r2SCAN predicts that tetragonal In4Sc4La5 (space group I4/m, No. 87) has a Fermi-level density of states of 0.67 per eV per atom. r2SCAN gives hexagonal ZnAuHf (space group P63/mmc, No. 194) a Fermi-level density of states of 0.39 per eV per atom. r²SCAN+rVV10 predicts that hexagonal AgCs3Po (space group P63/m, No. 176) has a Fermi-level density of states of 0.28 per eV per atom. r2SCAN predicts that tetragonal AgMg2Ge2 (space group P4/mbm, No. 127) has a Fermi-level density of states of 0.29 per eV per atom.